Simulation summary

When HfTa3N6 (hafnium tantalum nitride) (P21/m) is calculated with r2SCAN meta-GGA, the unit cell volume is 217.6 Å³ and the number of formula units Z is 2.
When Sc6As2S (C2/m) is calculated with HSE06 hybrid DFT, the unit cell volume (Z = 2) is 365.5 Å³.
We ran DFT (PBEsol) on CsCdInP2 (C2/m) and found that its unit cell volume is 596.8 Å³, its number of atoms in the cell is 20 and its volume per atom is 29.84 Å³.
We ran HISS on Y3SeS2 (P-3m1) and found that its unit cell volume is 130.3 Å³ and its number of atoms in the cell is 6.
We ran r2SCAN+D3(BJ) on La2SbBr2 (P-3m1) and found that its unit cell volume is 173.7 Å³ and its number of atoms in the cell is 5.
When TaPdGe (tantalum palladium germanide) (P-6m2) is calculated with r2SCAN meta-GGA, the unit cell volume is 46.98 Å³, the number of atoms in the cell is 3 and the volume per atom is 15.66 Å³.
When AgAl3 (Pm-3m) is calculated with EAM (force field), the unit cell volume (Z = 1) is 66.78 Å³ and the volume per atom is 16.70 Å³.
When NaAgF2 (sodium silver fluoride) (C2/m) is calculated with DFT (PBEsol), the unit cell volume (8 atoms) is 120.4 Å³.
When Nb2W2S5Te3 (Pm) is calculated with PBE+D3(BJ), the unit cell volume is 251.4 Å³ and the number of formula units Z is 1.
We ran r2SCAN meta-GGA on silver hexafluorotantalate (P42/mcm) and found that its unit cell volume (16 atoms) is 235.2 Å³.
We ran r2SCAN+rVV10 on Pa2VO6 (C2/m) and found that its unit cell volume (Z = 2) is 220.7 Å³ and its volume per atom is 12.26 Å³.
We ran HSE06 hybrid DFT on intermetallic Mg6AlGa (P4/mmm) and found that its unit cell volume is 165.3 Å³, its number of formula units Z is 1 and its volume per atom is 20.67 Å³.
We ran r2SCAN+U on MnFe2TiO6 (manganese iron titanium oxide) (R3) and found that its unit cell volume (hexagonal axes) is 313.8 Å³ and its number of atoms in the cell is 30.
When ScGa2N3 (scandium gallium nitride) (Imm2) is calculated with DFT (PBEsol), the unit cell volume (Z = 2) is 147.5 Å³.
We ran DFT (PBEsol) on intermetallic CaCdAl (P-62m) and found that its unit cell volume is 208.8 Å³ and its number of atoms in the cell is 9.
We ran r2SCAN meta-GGA on intermetallic Sr3Au4Ga2 (C2/m) and found that its unit cell volume (18 atoms) is 443.3 Å³ and its volume per atom is 24.63 Å³.
We ran r2SCAN meta-GGA on distrontium nitride (R-3m) and found that its unit cell volume (hexagonal axes, Z = 3) is 268.8 Å³.
We ran HSEsol on Li2BaMg2Te4 (lithium barium magnesium telluride) (P2/m) and found that its unit cell volume (9 atoms) is 301.0 Å³.
When intermetallic Fe5Pt6Ni (Cmmm) is calculated with r2SCAN meta-GGA, the unit cell volume is 331.9 Å³ and the number of formula units Z is 2.
We ran HSEsol on Cs2AgBiBr6 (P4/mmm) and found that its unit cell volume (Z = 1) is 355.3 Å³ and its volume per atom is 35.53 Å³.
We ran PET-OMAD-S+D3(BJ) (machine-learned potential) on copper zinc tin selenide (I-42m) and found that its unit cell volume (16 atoms) is 349.7 Å³ and its volume per atom is 21.86 Å³.
When cadmium metal (Fm-3m) is calculated with PBE+D3(BJ), the unit cell volume (4 atoms) is 85.41 Å³.
We ran r2SCAN meta-GGA on vanadium hemicarbide (P-3m1) and found that its unit cell volume is 32.28 Å³ and its number of atoms in the cell is 3.
We ran PET-OMat-S (machine-learned potential) on intermetallic La4PtNi3 (Pmm2) and found that its unit cell volume is 188.1 Å³ and its number of formula units Z is 1.